GdCu [Pm-3m] | DFT (r2SCAN) | unscreened Drude plasma energy 4.73 eV | energy of the lowest plasmon mode 12.36 eV | plasmonic quality factor −ε1/ε2 at 633 nm 0.47 | solar energy absorption of an opaque layer 42 % | visible transmittance T_vis at a film thickness of 10 nm 45 % | average imaginary part of the interband relative permittivity (800–2500 nm) 30